Calculated properties

## Ag2 Ni1 O2 Se2 Sr2 in I4/mmm
r2SCAN meta-GGA results
bulk elastic modulus: 76 GPa

## andradite garnet Ca₃Fe₂Si₃O₁₂
r2SCAN+rVV10 results
bulk elastic modulus: 159 GPa
measured: bulk modulus = 157 GPa (andradite garnet, adiabatic)

## Y5In2Bi in I4/mcm
r2SCAN meta-GGA results
bulk elastic modulus: 58 GPa

## Hf1 O6 Pd1 Sr2 in Fm-3m
r2SCAN meta-GGA results
bulk elastic modulus: 176 GPa